{"formula": "KNi2AlO6", "sg": "C2/m", "case": "temperature: 300", "xc": "Boltzmann equation in PET-OMat, on a structure that the potential relaxed and DFT didn't", "mean lattice thermal conductivity κ_L at 300 K (BTE, machine learning potential) [W m⁻¹ K⁻¹]": 13.41, "lattice contribution to the thermal conductivity at 300 K, maximum over all directions (Boltzmann transport, machine-learnt potential) [W m⁻¹ K⁻¹]": 20.07, "κ_L along the lowest-κ direction at 300 K (MLIP, BTE) [W m⁻¹ K⁻¹]": 1.01, "MLIP-based Boltzmann-transport lattice thermal conductivity anisotropy (highest/lowest direction) at 300 K": 19.85, "mean phonon thermal conductivity κ_ph at 300 K for isotopically pure material (Boltzmann transport, machine-learned force field) [W m⁻¹ K⁻¹]": 14.02, "mode-averaged relative phonon linewidth ⟨Γ/ω⟩ (MLFF + BTE, 300 K) [%]": 1.5}
{"formula": "sellaite (MgF2)", "case": "temperature: 300", "xc": "Boltzmann equation in PET-MAD (on a structure that the potential relaxed and DFT didn't)", "mean lattice thermal conductivity κ_L at 300 K (BTE, machine learning potential) [W m⁻¹ K⁻¹]": 22.55, "measured": "thermal conductivity 0.151 W/(cm K) (293 K)"}
{"formula": "Cs3InP2", "sg": "Ibam", "case": "temperature: 300", "xc": "Boltzmann equation in PET-MAD, on a structure that the potential relaxed and DFT didn't", "mean lattice thermal conductivity κ_L at 300 K (BTE, machine learning potential) [W m⁻¹ K⁻¹]": 0.66, "lattice contribution to the thermal conductivity at 300 K, maximum over all directions (Boltzmann transport, machine-learnt potential) [W m⁻¹ K⁻¹]": 1.02, "κ_L along the lowest-κ direction at 300 K (MLIP, BTE) [W m⁻¹ K⁻¹]": 0.45, "MLIP-based Boltzmann-transport lattice thermal conductivity anisotropy (highest/lowest direction) at 300 K": 2.24, "mean phonon thermal conductivity κ_ph at 300 K for isotopically pure material (Boltzmann transport, machine-learned force field) [W m⁻¹ K⁻¹]": 0.66, "mode-averaged relative phonon linewidth ⟨Γ/ω⟩ (MLFF + BTE, 300 K) [%]": 3.0}
{"formula": "BiRhO3", "sg": "R3c", "case": "temperature: 300", "xc": "Boltzmann equation in PET-MAD (on a structure that the potential relaxed and DFT didn't)", "mean lattice thermal conductivity κ_L at 300 K (BTE, machine learning potential) [W m⁻¹ K⁻¹]": 10.10, "lattice contribution to the thermal conductivity at 300 K, maximum over all directions (Boltzmann transport, machine-learnt potential) [W m⁻¹ K⁻¹]": 10.30, "κ_L along the lowest-κ direction at 300 K (MLIP, BTE) [W m⁻¹ K⁻¹]": 9.70, "MLIP-based Boltzmann-transport lattice thermal conductivity anisotropy (highest/lowest direction) at 300 K": 1.07, "mean phonon thermal conductivity κ_ph at 300 K for isotopically pure material (Boltzmann transport, machine-learned force field) [W m⁻¹ K⁻¹]": 10.10, "mode-averaged relative phonon linewidth ⟨Γ/ω⟩ (MLFF + BTE, 300 K) [%]": 1.8}
{"formula": "KCuO2", "sg": "Cmcm", "case": "temperature: 300", "xc": "Boltzmann equation in PET-OMAD (on a structure that the potential relaxed and DFT didn't)", "mean lattice thermal conductivity κ_L at 300 K (BTE, machine learning potential) [W m⁻¹ K⁻¹]": 4.50, "lattice contribution to the thermal conductivity at 300 K, maximum over all directions (Boltzmann transport, machine-learnt potential) [W m⁻¹ K⁻¹]": 9.50, "κ_L along the lowest-κ direction at 300 K (MLIP, BTE) [W m⁻¹ K⁻¹]": 1.70, "MLIP-based Boltzmann-transport lattice thermal conductivity anisotropy (highest/lowest direction) at 300 K": 5.47, "mean phonon thermal conductivity κ_ph at 300 K for isotopically pure material (Boltzmann transport, machine-learned force field) [W m⁻¹ K⁻¹]": 4.50, "mode-averaged relative phonon linewidth ⟨Γ/ω⟩ (MLFF + BTE, 300 K) [%]": 3.3}
{"formula": "La4Ac2O6Te3", "sg": "I4/mmm", "case": "temperature: 300", "xc": "Boltzmann equation in PET-MAD, on a structure that the potential relaxed and DFT didn't", "mean lattice thermal conductivity κ_L at 300 K (BTE, machine learning potential) [W m⁻¹ K⁻¹]": 8.27, "mean phonon thermal conductivity κ_ph at 300 K for isotopically pure material (Boltzmann transport, machine-learned force field) [W m⁻¹ K⁻¹]": 8.47, "mode-averaged relative phonon linewidth ⟨Γ/ω⟩ (MLFF + BTE, 300 K) [%]": 1.3, "fractional contribution of the wave-like channel to κ_ph at T = 300 K from the BTE using a machine-learning potential (MLP) [%]": 2, "proportion of heat-carrying phonon scattering due to 4-phonon interactions at 300 K (Peierls-Boltzmann equation, machine-learning force field) [%]": 10, "phonon mean free path at 50% cumulative lattice thermal conductivity at 300 K (BTE, machine-learning potential) [nm]": 34.3}
{"formula": "Pb2YSbO6", "sg": "C2/c", "case": "temperature: 300", "xc": "Boltzmann equation in PET-OMat, on a structure that the potential relaxed and DFT didn't", "mean lattice thermal conductivity κ_L at 300 K (BTE, machine learning potential) [W m⁻¹ K⁻¹]": 1.09, "lattice contribution to the thermal conductivity at 300 K, maximum over all directions (Boltzmann transport, machine-learnt potential) [W m⁻¹ K⁻¹]": 1.18, "κ_L along the lowest-κ direction at 300 K (MLIP, BTE) [W m⁻¹ K⁻¹]": 1.01, "MLIP-based Boltzmann-transport lattice thermal conductivity anisotropy (highest/lowest direction) at 300 K": 1.16, "mean phonon thermal conductivity κ_ph at 300 K for isotopically pure material (Boltzmann transport, machine-learned force field) [W m⁻¹ K⁻¹]": 1.09, "mode-averaged relative phonon linewidth ⟨Γ/ω⟩ (MLFF + BTE, 300 K) [%]": 6.9}
{"formula": "KReO4", "sg": "I41/a", "case": "temperature: 300", "xc": "Boltzmann equation in PET-MAD, on a structure that the potential relaxed and DFT didn't", "mean lattice thermal conductivity κ_L at 300 K (BTE, machine learning potential) [W m⁻¹ K⁻¹]": 0.89, "lattice contribution to the thermal conductivity at 300 K, maximum over all directions (Boltzmann transport, machine-learnt potential) [W m⁻¹ K⁻¹]": 0.92, "κ_L along the lowest-κ direction at 300 K (MLIP, BTE) [W m⁻¹ K⁻¹]": 0.83, "MLIP-based Boltzmann-transport lattice thermal conductivity anisotropy (highest/lowest direction) at 300 K": 1.11, "mean phonon thermal conductivity κ_ph at 300 K for isotopically pure material (Boltzmann transport, machine-learned force field) [W m⁻¹ K⁻¹]": 0.89, "mode-averaged relative phonon linewidth ⟨Γ/ω⟩ (MLFF + BTE, 300 K) [%]": 6.7}